Simulation summary

Within r²SCAN, Zn3BeS4 (I-42m) is found to have an optical dielectric constant of 5.33, an ionic dielectric constant of 2.98, an index of refraction (n) of 2.31, a birefringence of 0.007, a sub-bandgap reflectance of 0.156 and an optical polarizability of 20.5 Å³ per formula unit.